Q: What does DFT (PBEsol) give for ZrZn3 (space group P63/mmc)?
A: The conventional cell volume (Z = 2) is 125.4 Å³ and the volume per atom is 15.67 Å³.

Q: What does MACE-MPA-0+D3(BJ) (machine-learned potential) give for LaTaO4 (lanthanum tantalate) (space group #36)?
A: The unit cell volume is 330.2 Å³ and the number of atoms in the cell is 24.

Task: estimate the r2SCAN meta-GGA result for CsMoF4 (space group Immm).
Answer: unit cell volume (Z = 4) 447.6 Å³

Task: estimate the r2SCAN meta-GGA result for α-lanthanum dicarbide.
Answer: cell volume V 102.8 Å³ and number of atoms in the cell 6

Task: estimate the r2SCAN+U result for Ni3OF5 (space group #1).
Answer: unit cell volume (18 atoms) 198.2 Å³ and volume per atom 11.01 Å³

Q: What does r2SCAN+rVV10 give for CsSiIO6 (space group #149)?
A: The conventional cell volume (9 atoms) is 140.7 Å³ and the volume per atom is 15.63 Å³.

Q: What does HSE06 hybrid DFT give for Sc3Hf2N4 (space group #166)?
A: The cell volume (hexagonal axes, Z = 3) is 347.1 Å³.

Q: What does DFT (PBE) give for Ga2AlAs3 (space group #119)?
A: The volume of the conventional unit cell (12 atoms) is 284.2 Å³ and the volume per atom is 23.68 Å³.